Simulation summary

| Compound | Symmetry | Functional | Result |
|---|---|---|---|
| VTi8Si2 | No. 12 | r²SCAN | cell volume 356.8 Å³; number of formula units Z 2; volume per atom 16.22 Å³ |
| TaTi2C3 | No. 164 | PET-OMAD-S (machine-learned potential) | cell volume (6 atoms) 61.41 Å³ |
| In3Sc6P2N | No. 12 | PET-OMat-S (machine-learned potential) | conventional cell volume 493.3 Å³; number of formula units Z 2; volume per atom 20.56 Å³ |
| InTa5Zr2 | No. 123 | r²SCAN | unit cell volume 157.7 Å³; number of formula units Z 1; volume per atom 19.71 Å³ |